At the r2SCAN level, orthorhombic TlCuPaS₃ (Cmcm) shows an avg. Bader charge (Tl) of 0.68 e, an avg. Bader charge (Cu) of 0.44 e, an avg. Bader charge (Pa) of 2.19 e and an avg. Bader charge (S) of -1.10 e.